Simulation summary

At the r2SCAN level, IrPdSrO₆ (P-31c, No. 163) shows a unit cell volume of 251.1 Å³ and a number of atoms in the cell of 18.
At the r²SCAN+U level, WCoBa₂O₆ (Fm-3m, No. 225) shows a unit cell volume of 536.4 Å³, a number of formula units Z of 4 and a volume per atom of 13.41 Å³.
At the r2SCAN level, Nb₂BaK₂O₇ (I4/mmm, No. 139) shows a unit cell volume of 354.5 Å³, a number of atoms in the cell of 24 and a volume per atom of 14.77 Å³.
At the r2SCAN level, Be₅Ti₄Si₃ (Pm, No. 6) shows a unit cell volume (Z = 1) of 144.1 Å³.
At the r2SCAN level, alpha-sodium azide shows a unit cell volume (Z = 2) of 110.3 Å³.
At the r2SCAN level, Lu5IrBi2 (I4/mcm) shows a unit cell volume (Z = 4) of 839.4 Å³.
At the LDA level, Zn6SSe5 (Cm) shows a unit cell volume of 510.8 Å³ and a number of formula units Z of 2.
According to mBEEF, In₃MgCo (Pm-3m, No. 221) has a unit cell volume of 117.1 Å³ and a number of atoms in the cell of 5.